Calculations on ILaLi2O6 [R-3, rhombohedral] with HSE yield a calculated energy gap of 4.9 eV. With r²SCAN, we obtain for orthorhombic Br3CsPb (under uniaxial strain of +1.2% in the [100] direction) a calculated energy gap of 3.3 eV. Calculations on neptunium boride (NpB4) [P4/mbm, tetragonal] with r²SCAN yield a calculated energy gap of 0.0 eV. Calculations on C14H13NO5 [P-1] with r2SCAN+rVV10 yield a calculated energy gap of 2.5 eV. Calculations on MoO5P [Pnma, orthorhombic] with HSE yield a calculated energy gap of 2.3 eV. With GW (G₀W₀@PBEsol), we obtain for tin iodide (SnI2) [P3m1, trigonal] a calculated energy gap of 2.5 eV. Experiment gives SnI2 (C2/m) a band gap of 2.4 eV. Calculations on AuBr6IRb2 [P2_1/c, monoclinic] with r2SCAN+rVV10 yield a calculated energy gap of 1.2 eV. With HSE, we obtain for C13H20O2 [Cc] a calculated energy gap of 5.8 eV. With HSE, we obtain for ordered MgTe0.75Se0.25 [Pmn2_1, orthorhombic] a calculated energy gap of 3.3 eV. With r2SCAN+rVV10, we obtain for Ba8BiI4Sb3 [R-3m, rhombohedral] a calculated energy gap of 1.1 eV. Calculations on lithium titanium rhodium silicide (LiTiRhSi) [F-43m, cubic] with r²SCAN yield a calculated energy gap of 1.2 eV. Calculations on lithium rhodium osmium oxide (Li4RhOsO6) [C2, monoclinic] with HSE yield a calculated energy gap of 2.5 eV. Calculations on Pt2CuAl [Pmmm] with LDA (VWN) yield a calculated energy gap of 0.0 eV. Calculations on sodium copper iodide (Na4CuI5) [Immm, orthorhombic] with HSE yield a calculated energy gap of 3.2 eV. Calculations on RbNpMoO6 [C2/m] with r²SCAN yield a calculated energy gap of 0.0 eV. With HSE, we obtain for RbNaSrCl4 [P21/m] a calculated energy gap of 6.0 eV. Calculations on cadmium tin phosphide (CdSnP14) [Pnma, orthorhombic] with HSE yield a calculated energy gap of 2.0 eV. With HSE, we obtain for C10H14B2Cl4N2O4Pt [P-1] a calculated energy gap of 3.6 eV. With HSEsol+SOC, we obtain for ordered Zn0.75Cd0.25S0.25Te0.75 [Cm, monoclinic] a calculated energy gap of 1.7 eV. With SCAN0, we obtain for Mg2SeTe [I-42d] a calculated energy gap of 4.3 eV. With r²SCAN, we obtain for LaLu3N2Se2F2 [Cm] (+0.5% biaxial strain in the (010) plane) a calculated energy gap of 1.9 eV. With HSE, we obtain for the (101) facet of niobium silicide (Nb3Si2) [P4/mbm, tetragonal] (d_slab = 6.2 Å) a calculated energy gap of 0.0 eV. With HSE, we obtain for cerium bismuth neptunium oxide (CeBi2NpO8) [P-1, triclinic] a calculated energy gap of 2.0 eV. With HISS+SOC, we obtain for Pb3Cd2S5 [I4/mmm] a calculated energy gap of 0.8 eV.